Computed values

## B13C2 [R-3m]
r2SCAN results
mean vibrational wavenumber of the B sublattice: 677 1/cm
mean vibrational wavenumber of the C sublattice: 807 1/cm

## KCuNpS3 [Cmcm]
r2SCAN results
mean vibrational wavenumber of the K sublattice: 101 1/cm
mean vibrational wavenumber of the Cu sublattice: 130 1/cm
mean vibrational wavenumber of the Np sublattice: 105 1/cm
mean vibrational wavenumber of the S sublattice: 233 1/cm

## YPdAs [Pnma, #62]
r2SCAN results
mean vibrational frequency: 138 1/cm
Debye temperature ΘD based on the mean phonon frequency ⟨ω⟩: 265 K
width of the widest forbidden frequency range between phonon bands: 0 1/cm
ZPVE: 25.7 meV per atom
specific heat capacity at constant volume cV (T = 298 K): 0.266 kJ/(kg K)

## KSb(PO4)2 [R-3, #148]
r2SCAN results
mean vibrational wavenumber of the K sublattice: 88 1/cm
mean vibrational wavenumber of the Sb sublattice: 242 1/cm
mean vibrational wavenumber of the P sublattice: 642 1/cm
mean vibrational wavenumber of the O sublattice: 516 1/cm

## half-Heusler ZrCoBi
r2SCAN results
mean vibrational wavenumber of the Zr sublattice: 172 1/cm
mean vibrational wavenumber of the Co sublattice: 202 1/cm
mean vibrational wavenumber of the Bi sublattice: 114 1/cm

## CaZrO3 [Cmcm]
r2SCAN results
mean vibrational wavenumber of the Ca sublattice: 212 1/cm
mean vibrational wavenumber of the Zr sublattice: 225 1/cm
mean vibrational wavenumber of the O sublattice: 410 1/cm

## AgGaO2 [I-42d, #122]
r2SCAN results
mean vibrational wavenumber of the Ag sublattice: 71 1/cm
mean vibrational wavenumber of the Ga sublattice: 244 1/cm
mean vibrational wavenumber of the O sublattice: 441 1/cm

## Ag2FeAlO4 [P-3m1, #164]
r2SCAN+U results
mean vibrational wavenumber of the Ag sublattice: 129 1/cm
mean vibrational wavenumber of the Fe sublattice: 254 1/cm
mean vibrational wavenumber of the Al sublattice: 386 1/cm
mean vibrational wavenumber of the O sublattice: 465 1/cm

## Ba3Sr2CaTe6 [C2/m, #12]
r2SCAN+rVV10 results
mean vibrational wavenumber of the Ba sublattice: 84 1/cm
mean vibrational wavenumber of the Sr sublattice: 106 1/cm
mean vibrational wavenumber of the Ca sublattice: 138 1/cm
mean vibrational wavenumber of the Te sublattice: 86 1/cm

## Mg2Al2Se5 [P-3m1, #164]
r2SCAN+rVV10 results
mean vibrational wavenumber of the Mg sublattice: 221 1/cm
mean vibrational wavenumber of the Al sublattice: 303 1/cm
mean vibrational wavenumber of the Se sublattice: 143 1/cm

## BaZrSi2O7 [P21/c]
r2SCAN results
mean vibrational wavenumber of the Ba sublattice: 99 1/cm
mean vibrational wavenumber of the Zr sublattice: 229 1/cm
mean vibrational wavenumber of the Si sublattice: 593 1/cm
mean vibrational wavenumber of the O sublattice: 481 1/cm

## Au2SeS [Cm, #8]
r2SCAN+rVV10 results
mean vibrational wavenumber of the Au sublattice: 93 1/cm
mean vibrational wavenumber of the Se sublattice: 177 1/cm
mean vibrational wavenumber of the S sublattice: 287 1/cm

## Ba4SiP4 [P-43n, #218]
r2SCAN+rVV10 results
mean vibrational wavenumber of the Ba sublattice: 81 1/cm
mean vibrational wavenumber of the Si sublattice: 324 1/cm
mean vibrational wavenumber of the P sublattice: 211 1/cm

## LuMoO4Cl [P-1, #2]
r2SCAN results
mean vibrational wavenumber of the Lu sublattice: 122 1/cm
mean vibrational wavenumber of the Mo sublattice: 304 1/cm
mean vibrational wavenumber of the O sublattice: 437 1/cm
mean vibrational wavenumber of the Cl sublattice: 172 1/cm

## Ag6CoF12 [P-1, #2]
r2SCAN+U results
mean vibrational frequency: 189 1/cm
Debye temperature ΘD based on the mean phonon frequency ⟨ω⟩: 363 K
width of the widest forbidden frequency range between phonon bands: 51 1/cm
ZPVE: 35.2 meV per atom
specific heat capacity at constant volume cV (T = 298 K): 0.464 kJ/(kg K)

## LaP5O14 [P2_1/c, #14]
r2SCAN results
mean vibrational wavenumber of the La sublattice: 135 1/cm
mean vibrational wavenumber of the P sublattice: 638 1/cm
mean vibrational wavenumber of the O sublattice: 526 1/cm

## Ba3CaPdO6 [R-3c]
r2SCAN results
mean vibrational wavenumber of the Ba sublattice: 109 1/cm
mean vibrational wavenumber of the Ca sublattice: 252 1/cm
mean vibrational wavenumber of the Pd sublattice: 246 1/cm
mean vibrational wavenumber of the O sublattice: 362 1/cm